With vdW-DF-cx, we obtain for tetradymite (Bi2Te2S) [R-3m] a total moment μ_tot of 0.00 μB per formula unit.
With r²SCAN+U, we obtain for TcV3O6 [R3] a total spin moment of 0.00 μB/formula unit.
With LDA (VWN), we obtain for Ag3Li2Eu [Cmmm] (remark: another spin order may be lower) a total spin moment of 7.15 μB/formula unit.
With r²SCAN, we obtain for rhombohedral RbGeBr3 [R3m] a magnetic moment per formula unit of 0.00 μB.
Calculations on MnTlF4 [P-43m] with revPBE yield a total magnetic moment of 0.00 μB per formula unit.
Calculations on NdCuGa3 [I4mm] with r²SCAN (remark: 4f moments left out) yield a total magnetic moment of 0.00 μB per formula unit.
Calculations on AlFe3U2 [P63/mmc] with optB86b-vdW (remark: doubtful; another spin order may be lower) yield a total moment μ_tot of 1.42 μB per formula unit.
With r²SCAN, we obtain for Al3TiZrSc [R-3m] a magnetic moment of 1.4 μB per formula unit.
With vdW-DF3-opt2, we obtain for TlOBr [R-3m] a total spin moment of 0.00 μB per formula unit.
With GGA-PBEsol, we obtain for AuNi6Rh [P4/mmm] (remark: another spin order may be lower) a net magnetisation per formula unit of 4.54 Bohr magnetons.
With r²SCAN+U, we obtain for Ba3Bi4O9 [R3] a total moment μ_tot of 0.00 μB per formula unit.
With r²SCAN, we obtain for Zr3BeB5 [P-62m] a total magnetic moment of 0.00 μB/formula unit.